NiNbP<sub>2</sub> in No. 62 by DFT-r2SCAN => resistivity at 300 K (a) 31 μΩ cm, resistivity at 300 K (b) 40 μΩ cm, resistivity at 300 K (c) 52 μΩ cm